TaTi$_4$N$_4$ (I4/m, tetragonal), (100) surface, t$_{film}$ = 13.3 Å by r2SCAN+D3(BJ)-ATM+SOC (remark: doubtful: it includes the strain energy of another functional's geometry) => specific surface energy 2.74 J m⁻²